| Compound | Symmetry | System | Theory | Remark | Result | observed |
|---|---|---|---|---|---|---|
| Ba2O9SrTi3 | #38 | - | GGA-PBEsol | - | hole mass (harmonic mean over directions) 1.144 m_e | - |
| InGaS3 | R3c | - | GGA-PBEsol | - | hole mass (harmonic mean over directions) 0.610 m_e; shear modulus (Hill average) 27.15 GPa; Young's modulus (Hill average) 73.77 GPa; elastic constant C11 141.1 GPa; elastic constant C12 80.81 GPa | - |
| GeSi3 | #156 | uniaxial strain ε = -1.5% along [0001] | GGA-PBE | - | hole mass (harmonic mean over directions) 0.208 m_e | - |
| C2HfSi | #156 | - | GGA-PBE | - | hole mass (harmonic mean over directions) 0.912 m_e | - |
| defect chalcopyrite zinc thiogallate | #82 | - | GGA-PBEsol | - | hole mass (harmonic mean over directions) 0.435 m_e; shear modulus (Hill average) 30.57 GPa; Young's modulus (Hill average) 75.72 GPa; elastic constant C11 70.93 GPa; elastic constant C12 33.73 GPa | - |
| baddeleyite (zirconium dioxide) | - | at p = 6 GPa | GGA-PBE | doubtful | hole mass (harmonic mean over directions) 3.410 m_e | - |
| cubic diamond (carbon) | - | (001) in-plane biaxial strain of +0.8% | r2SCAN meta-GGA | - | hole mass (harmonic mean over directions) 0.315 m_e; energy relative to the unstrained cell 2.285 meV/atom; mean in-plane stress, positive in tension 9.382 GPa | C (diamond, Fd-3m): hole mass = 1.1 m_e (single crystal, 1e+16 carriers per cm³, 300 K, type IIb, p-type, optical) |
| Al3PAs2 | P3m1 | +2% biaxial strain in the (10-10) plane | r2SCAN meta-GGA | - | hole mass (harmonic mean over directions) 0.296 m_e | - |
| B2InN2P | #119 | - | r²SCAN+rVV10 | doubtful: the gap is so narrow that the bands may be inverted | hole mass (harmonic mean over directions) 0.245 m_e | - |
| InAlSb2 | P-4m2 | -1% uniaxial strain along [100] | PBE+D3(BJ) | - | hole mass (harmonic mean over directions) 0.083 m_e; energy relative to the unstrained cell 0.610 meV/atom; uniaxial stress, positive in tension -0.681 GPa | - |
| MgGeO2 | R-3m | - | TASK | - | hole mass (harmonic mean over directions) 0.638 m_e | - |
| AlBN2 | #156 | uniaxial strain ε = -2.25% along [1-100] | GGA-PBE | - | hole mass (harmonic mean over directions) 0.847 m_e; energy relative to the unstrained cell 4.959 meV/atom; uniaxial stress, positive in tension -8.418 GPa | - |